triclinic scandium thiophosphate in P-1, #2; r2SCAN+rVV10; Sc RMS displacement per axis at 298 K: 0.113 angstrom; P RMS displacement per axis at 298 K: 0.107 angstrom; S RMS displacement per axis at 298 K: 0.119 angstrom
rhombohedral NaTlS<sub>2</sub> in R-3m, #166; r2SCAN; Na RMS displacement per axis at 298 K: 0.140 angstrom; Tl RMS displacement per axis at 298 K: 0.111 angstrom; S RMS displacement per axis at 298 K: 0.112 angstrom
Cd2SeS in P-4m2; r2SCAN+rVV10; Cd RMS displacement per axis at 298 K: 0.146 angstrom; Se RMS displacement per axis at 298 K: 0.131 angstrom; S RMS displacement per axis at 298 K: 0.129 angstrom
tetragonal Ti<sub>2</sub>FePdSb<sub>2</sub> in I-42d, #122; r2SCAN; Ti RMS displacement per axis at 298 K: 0.072 angstrom; Fe RMS displacement per axis at 298 K: 0.068 angstrom; Pd RMS displacement per axis at 298 K: 0.068 angstrom; Sb RMS displacement per axis at 298 K: 0.067 angstrom